At the r²SCAN+U+rVV10 level, TlSrMn2Br8 in P-3 shows a saturation magnetization of 0.26 T and a spin polarisation at the Fermi level of 100 %.
At the r²SCAN level, cubic Zr-Co-Cu compound Zr₂CoCu in Fm-3m shows a saturation magnetization of 0.062 T and a spin polarisation at the Fermi level of 18 %.
At the r²SCAN level, Ni2RhPt in P4/mmm shows a saturation magnetization of 0.71 T and a spin polarisation at the Fermi level of -64 %.
At the r²SCAN level, tetragonal Ba-In-Ga compound Ba₅InGa₂ in I4/mcm shows a saturation magnetization of 0.023 T and a spin polarisation at the Fermi level of 74 %.
At the r²SCAN level, tetragonal Y-Mg-Ir compound Y₄Mg₃Ir in P4/mmm shows a saturation magnetization of 0.030 T and a spin polarisation at the Fermi level of 19 %.
According to r²SCAN, cubic zinc neptunium fluoride (ZnNpF₆) in Fm-3m has a saturation magnetization of 0.24 T.
At the r²SCAN+rVV10 level, Rb3CePa2Te6 in C2/m shows a saturation magnetization of 0.13 T and a spin polarisation at the Fermi level of 97 %.
According to r²SCAN+U, monoclinic silver nickel palladium oxide (Ag₃NiPd₃O₈) in C2/m has a saturation magnetization of 0.12 T and a spin polarisation at the Fermi level of -4 %.
According to r²SCAN, tetragonal Cr-Ni-Pd compound CrNi₃Pd₁₂ in P4/mmm has a saturation magnetization of 0.14 T and a spin polarisation at the Fermi level of -66 %.
According to r²SCAN+U, Pb3CuGe5O14 in C2/c has a saturation magnetization of 0.037 T.
At the r²SCAN level, tetragonal iron nickel phosphide (FeNi₁₄P) in P4/mmm shows a saturation magnetization of 0.82 T and a spin polarisation at the Fermi level of -69 %.
At the r²SCAN level, tetragonal Ti₂MnCoIr₂Al₂ in P-4m2 shows a saturation magnetization of 0.18 T and a spin polarisation at the Fermi level of -33 %.
At the r²SCAN level, monoclinic cobalt rhodium sulfide (CoRhS₄) in P2₁/c shows a saturation magnetization of 0.26 T and a spin polarisation at the Fermi level of 72 %.
According to r²SCAN, tetragonal chromium nickel antimonide (CrNi₁₅Sb₄) in P4/mmm has a saturation magnetization of 0.19 T and a spin polarisation at the Fermi level of 30 %.
At the r²SCAN level, K2NiVS4 in Fddd shows a saturation magnetization of 0.059 T.
At the r²SCAN level, Na3CeSn2S6 in C2/m shows a saturation magnetization of 0.029 T and a spin polarisation at the Fermi level of 9 %.